Computed values

Al₂LaRh₂ (I4/mmm, tetragonal)
functional: DFT-r2SCAN
energy above hull (E_hull): 85 meV per atom
cohesive energy: 5.30 eV atom⁻¹
Fermi-level density of states: 0.52 per eV per atom
band-structure Sommerfeld coefficient γ_band: 6.10 mJ/(mol K²)
theoretical density: 7.04 g cm⁻³

BaLa2Mg3 (P4/mmm)
functional: DFT-r2SCAN
energy above hull (E_hull): 29 meV per atom
cohesive energy: 2.59 eV atom⁻¹
Fermi-level density of states: 0.93 per eV per atom
band-structure Sommerfeld coefficient γ_band: 13.14 mJ/(mol K²)
theoretical density: 3.90 g cm⁻³

BaIrRhSi₂ (I-4m2, tetragonal)
functional: DFT-r2SCAN
energy above hull (E_hull): 32 meV per atom
cohesive energy: 5.71 eV atom⁻¹
Fermi-level density of states: 0.21 per eV per atom
band-structure Sommerfeld coefficient γ_band: 2.50 mJ/(mol K²)
theoretical density: 7.88 g cm⁻³
formation energy per atom including spin-orbit coupling: -0.915 eV atom⁻¹

TlIrOCl4 (C2/m)
functional: r²SCAN+rVV10
energy above hull (E_hull): 82 meV per atom
cohesive energy: 3.45 eV atom⁻¹
Fermi-level density of states: 0.45 per eV per atom
band-structure Sommerfeld coefficient γ_band: 7.49 mJ/(mol K²)
theoretical density: 6.08 g cm⁻³
formation energy per atom including spin-orbit coupling: -0.855 eV atom⁻¹

CaGaRh₃Sn (P-6m2, hexagonal)
functional: DFT-r2SCAN
energy above hull (E_hull): 31 meV per atom
cohesive energy: 4.71 eV atom⁻¹
Fermi-level density of states: 0.53 per eV per atom
band-structure Sommerfeld coefficient γ_band: 7.50 mJ/(mol K²)
theoretical density: 8.04 g cm⁻³
formation energy per atom including spin-orbit coupling: -0.619 eV atom⁻¹

Au₄Pu₃Zn₂ (C2/m, monoclinic)
functional: DFT-r2SCAN
energy above hull (E_hull): 0.0 meV per atom
cohesive energy: 3.54 eV atom⁻¹
Fermi-level density of states: 0.67 per eV per atom
band-structure Sommerfeld coefficient γ_band: 14.22 mJ/(mol K²)
theoretical density: 14.17 g cm⁻³
formation energy per atom including spin-orbit coupling: -0.610 eV atom⁻¹

NbTa₆ (R-3, rhombohedral)
functional: DFT-r2SCAN
energy above hull (E_hull): 7 meV per atom
cohesive energy: 7.74 eV atom⁻¹
Fermi-level density of states: 1.24 per eV per atom
band-structure Sommerfeld coefficient γ_band: 20.44 mJ/(mol K²)
theoretical density: 15.49 g cm⁻³
formation energy per atom including spin-orbit coupling: -0.003 eV atom⁻¹

BIrNY (P4/nmm, tetragonal)
functional: DFT-r2SCAN
energy above hull (E_hull): 0.0 meV per atom
cohesive energy: 6.85 eV atom⁻¹
Fermi-level density of states: 0.13 per eV per atom
band-structure Sommerfeld coefficient γ_band: 1.24 mJ/(mol K²)
theoretical density: 9.82 g cm⁻³
formation energy per atom including spin-orbit coupling: -1.292 eV atom⁻¹

Ca5MgZn2 (I4/mcm)
functional: DFT-r2SCAN
energy above hull (E_hull): 5 meV per atom
cohesive energy: 2.03 eV atom⁻¹
Fermi-level density of states: 0.88 per eV per atom
band-structure Sommerfeld coefficient γ_band: 16.64 mJ/(mol K²)
theoretical density: 2.34 g cm⁻³

COZr₂ (R3m, rhombohedral)
functional: DFT-r2SCAN
energy above hull (E_hull): 85 meV per atom
cohesive energy: 7.37 eV atom⁻¹
Fermi-level density of states: 0.14 per eV per atom
band-structure Sommerfeld coefficient γ_band: 1.32 mJ/(mol K²)
theoretical density: 6.83 g cm⁻³

Se₃Sn₃Te (P2₁/m, monoclinic)
functional: r²SCAN+rVV10
energy above hull (E_hull): 78 meV per atom
cohesive energy: 3.33 eV atom⁻¹
Fermi-level density of states: 0.31 per eV per atom
band-structure Sommerfeld coefficient γ_band: 5.11 mJ/(mol K²)
theoretical density: 5.80 g cm⁻³
formation energy per atom including spin-orbit coupling: -0.325 eV atom⁻¹

As₂BiPd₄Sr (P4/mmm, tetragonal)
functional: DFT-r2SCAN
energy above hull (E_hull): 90 meV per atom
cohesive energy: 3.85 eV atom⁻¹
Fermi-level density of states: 0.43 per eV per atom
band-structure Sommerfeld coefficient γ_band: 8.08 mJ/(mol K²)
theoretical density: 8.85 g cm⁻³
formation energy per atom including spin-orbit coupling: -0.549 eV atom⁻¹

GaMg₆Rh₅ (Immm, orthorhombic)
functional: DFT-r2SCAN
energy above hull (E_hull): 47 meV per atom
cohesive energy: 3.85 eV atom⁻¹
Fermi-level density of states: 0.26 per eV per atom
band-structure Sommerfeld coefficient γ_band: 7.4 mJ/(mol K²)
theoretical density: 6.71 g cm⁻³

AgGa₂PdSr (I-4m2, tetragonal)
functional: DFT-r2SCAN
energy above hull (E_hull): 52 meV per atom
cohesive energy: 3.41 eV atom⁻¹
Fermi-level density of states: 0.42 per eV per atom
band-structure Sommerfeld coefficient γ_band: 5.00 mJ/(mol K²)
theoretical density: 7.00 g cm⁻³

CuIn₂La₆ (P-62m, hexagonal)
functional: DFT-r2SCAN
energy above hull (E_hull): 38 meV per atom
cohesive energy: 3.92 eV atom⁻¹
Fermi-level density of states: 0.91 per eV per atom
band-structure Sommerfeld coefficient γ_band: 19.26 mJ/(mol K²)
theoretical density: 6.49 g cm⁻³

Ba₄Bi₄Zn (P4₂/nmc, tetragonal)
functional: r²SCAN+rVV10
energy above hull (E_hull): 93 meV per atom
cohesive energy: 3.23 eV atom⁻¹
Fermi-level density of states: 0.77 per eV per atom
band-structure Sommerfeld coefficient γ_band: 16.29 mJ/(mol K²)
theoretical density: 6.55 g cm⁻³
formation energy per atom including spin-orbit coupling: -0.966 eV atom⁻¹

Ag₂Cs₃F₉In (P-3m1, trigonal)
functional: DFT-r2SCAN
energy above hull (E_hull): 14 meV per atom
cohesive energy: 3.65 eV atom⁻¹
Fermi-level density of states: 0.18 per eV per atom
band-structure Sommerfeld coefficient γ_band: 6.5 mJ/(mol K²)
theoretical density: 5.51 g cm⁻³

Al₃MnTi₄ (P4/mmm, tetragonal)
functional: DFT-r2SCAN
energy above hull (E_hull): 72 meV per atom
cohesive energy: 4.43 eV atom⁻¹
Fermi-level density of states: 0.76 per eV per atom
band-structure Sommerfeld coefficient γ_band: 14.40 mJ/(mol K²)
theoretical density: 4.42 g cm⁻³

V2Ni9Pd (P4/mmm)
functional: DFT-r2SCAN
energy above hull (E_hull): 34 meV per atom
cohesive energy: 4.73 eV atom⁻¹
Fermi-level density of states: 0.50 per eV per atom
band-structure Sommerfeld coefficient γ_band: 14.0 mJ/(mol K²)
theoretical density: 9.18 g cm⁻³

Sr2Ag3In4Ga (P-4m2)
functional: DFT-r2SCAN
energy above hull (E_hull): 36 meV per atom
cohesive energy: 2.83 eV atom⁻¹
Fermi-level density of states: 0.42 per eV per atom
band-structure Sommerfeld coefficient γ_band: 9.9 mJ/(mol K²)
theoretical density: 6.77 g cm⁻³

Au₆InSr₁₂ (Im-3, cubic)
functional: DFT-r2SCAN
energy above hull (E_hull): 58 meV per atom
cohesive energy: 2.91 eV atom⁻¹
Fermi-level density of states: 0.81 per eV per atom
band-structure Sommerfeld coefficient γ_band: 36.3 mJ/(mol K²)
theoretical density: 5.65 g cm⁻³
formation energy per atom including spin-orbit coupling: -0.569 eV atom⁻¹

As₂La₃Te (Immm, orthorhombic)
functional: r²SCAN+rVV10
energy above hull (E_hull): 20 meV per atom
cohesive energy: 5.43 eV atom⁻¹
Fermi-level density of states: 0.33 per eV per atom
band-structure Sommerfeld coefficient γ_band: 4.62 mJ/(mol K²)
theoretical density: 6.24 g cm⁻³
formation energy per atom including spin-orbit coupling: -1.876 eV atom⁻¹

Mg14GaSb (Amm2)
functional: DFT-r2SCAN
energy above hull (E_hull): 81 meV per atom
cohesive energy: 1.86 eV atom⁻¹
Fermi-level density of states: 0.33 per eV per atom
band-structure Sommerfeld coefficient γ_band: 12.5 mJ/(mol K²)
theoretical density: 2.48 g cm⁻³
formation energy per atom including spin-orbit coupling: -0.031 eV atom⁻¹

Ag₃Se₄Si (I-42m, tetragonal)
functional: r²SCAN+rVV10
energy above hull (E_hull): 54 meV per atom
cohesive energy: 3.37 eV atom⁻¹
Fermi-level density of states: 0.96 per eV per atom
band-structure Sommerfeld coefficient γ_band: 18.08 mJ/(mol K²)
theoretical density: 5.63 g cm⁻³